DFT results

compound; symmetry; method; result
hexagonal ordered W0.5Mo0.5Te2; No. 187; r2SCAN+rVV10; "tungsten phonon band centre 147 cm-1; molybdenum phonon band centre 206 cm-1; tellurium phonon band centre 140 cm-1"
monoclinic Ag2AlCr2S6; No. 12; DFT-r2SCAN; "mean vibrational frequency 229 cm-1; Debye temperature from the first moment of the phonon density of states 438 K; largest gap in the vibrational density of states (VDOS) 0 cm-1; zero-point energy 42.5 meV per atom; specific heat at constant volume at 298 K 0.451 J/g·K"
inverse spinel NiMn2O4; No. 74; r2SCAN+U; "nickel phonon band centre 235 cm-1; manganese phonon band centre 271 cm-1; oxygen phonon band centre 446 cm-1"
rhombohedral Sr2NBr; No. 166; DFT-r2SCAN; "strontium phonon band centre 128 cm-1; nitrogen phonon band centre 313 cm-1; bromine phonon band centre 97 cm-1"
orthorhombic NaLuCl4; No. 60; r2SCAN+rVV10; "sodium phonon band centre 151 cm-1; lutetium phonon band centre 105 cm-1; chlorine phonon band centre 165 cm-1"
orthorhombic Rb2AgCl3; No. 62; r2SCAN+rVV10; "rubidium phonon band centre 77 cm-1; silver phonon band centre 69 cm-1; chlorine phonon band centre 139 cm-1"